PET-MAD-S 1.6 (machine-learned potential) run on Ti2Ta (space group #191) finished: cell volume (3 atoms) = 52.09 Å³
r²SCAN run on La5MgAg4 (space group #123) finished: conventional cell volume = 284.8 Å³, number of atoms in the cell = 10
LDA run on Cu2HgBr4 (space group #121) finished: unit cell volume = 349.0 Å³, number of atoms in the cell = 14
PBEsol run on Pb2ZrTiO6 (space group P4/mmm) finished: cell volume V = 131.2 Å³, number of atoms in the cell = 10, volume per atom = 13.12 Å³
PET-MAD-S 1.6 (machine-learned potential) run on MgSc5Ir4 (space group #123) finished: cell volume V = 182.1 Å³, number of atoms in the cell = 10, volume per atom = 18.21 Å³
PET-OMat-S+D3(BJ) (machine-learned potential) run on H5NCl2 (space group #44) finished: cell volume (16 atoms) = 217.5 Å³
PBEsol run on BaCaPd4As4 (space group #139) finished: unit cell volume = 397.5 Å³, number of atoms in the cell = 20
r²SCAN run on BaCu5S4 (space group #119) finished: unit cell volume = 346.0 Å³, number of formula units Z = 2, volume per atom = 17.30 Å³
r²SCAN run on Ti2Ta2AlC3 MAX phase finished: unit cell volume = 199.7 Å³, number of atoms in the cell = 16
SevenNet-l3i5 (machine-learned potential) run on HfVO4 (space group #113) finished: unit cell volume = 137.8 Å³, number of atoms in the cell = 12, volume per atom = 11.49 Å³
BLYP+D3 run on Mg3ZnO4 (space group #65) finished: unit cell volume (16 atoms) = 153.9 Å³
r²SCAN run on BaNiN (space group P42/mmc) finished: volume of the conventional unit cell (6 atoms) = 111.3 Å³
r²SCAN run on MgPb2Sn2Te5 (space group #44) finished: cell volume V (20 atoms) = 646.1 Å³, volume per atom = 32.31 Å³
r²SCAN run on YNi2Si3 (space group #139) finished: conventional cell volume = 360.2 Å³, number of formula units Z = 4
PBEsol run on Sn3SiGe4 (space group #146) finished: unit cell volume (hexagonal axes) = 555.9 Å³, number of formula units Z = 3
PBE run on β-quartz SiO2 finished: unit cell volume = 125.7 Å³, number of atoms in the cell = 9
PBEsol run on MgNiTe2 (space group #115) finished: volume of the unit cell = 109.7 Å³, number of formula units Z = 1
SevenNet-0 (machine-learned potential) run on LiYZr2O6 (space group #38) finished: unit cell volume (20 atoms) = 289.1 Å³
PBEsol run on Co4PdNi (space group Amm2) finished: volume of the conventional unit cell (12 atoms) = 134.0 Å³
vdW-DF-cx run on Ge2SnF8 (space group #12) finished: unit cell volume (22 atoms) = 326.9 Å³
PET-OMAD-S+D3(BJ) (machine-learned potential) run on Al2TeSe (space group #187) finished: unit-cell volume = 207.4 Å³, number of formula units Z = 2
PET-OMat-S (machine-learned potential) run on HfAu5 (space group #65) finished: unit cell volume (Z = 2) = 220.7 Å³
LDA run on PdIn2Si2 (space group P-3m1) finished: cell volume V = 98.91 Å³, number of atoms in the cell = 5, volume per atom = 19.78 Å³
vdW-DF-C09 run on PdNiAg2Sn4 (space group #164) finished: conventional cell volume (Z = 1) = 165.1 Å³
MACE-MPA-0 (machine-learned potential) run on Ba2AlTaO6 (space group #225) finished: unit cell volume = 521.3 Å³, number of formula units Z = 4, volume per atom = 13.03 Å³
LDA run on Hf4SiGe3S4 (space group #121) finished: unit-cell volume = 392.7 Å³, number of atoms in the cell = 24
HSE06 run on BaLa2O4 (space group Fd-3m) finished: volume of the conventional unit cell = 1146 Å³, number of atoms in the cell = 56
r²SCAN run on Ba2PdAg3In4 (space group #115) finished: volume of the unit cell = 265.4 Å³, number of atoms in the cell = 10
r²SCAN run on Lu5C2Cl9 (space group #2) finished: unit-cell volume = 687.0 Å³, number of formula units Z = 2
r2SCAN+SOC run on WNbC (space group #164) finished: volume of the unit cell = 79.41 Å³, number of atoms in the cell = 6
r²SCAN run on Ba2BeN2 (space group #139) finished: unit cell volume (10 atoms) = 204.5 Å³
HSE06+D3 run on WSSe (space group #187) finished: conventional cell volume (6 atoms) = 114.1 Å³